Simulation summary

Within r2SCAN, CrMoN2 [P63/mmc] is found to have a convex hull distance ΔE_hull of 66 meV/atom, a cohesive energy (E_coh) of 5.31 eV per atom, an electronic DOS g(E_F) of 0.35 per eV per atom, a γ_band of 3.36 mJ/(mol K²) and a mass density of 7.67 g/cm3.